Crystal	Space group	Method	E$_{mix}$ (ref. SnSi$_6$C and SnGe$_6$C, both Cm) [meV/atom]
SnSiGe$_5$C	Cm	HISS	14.97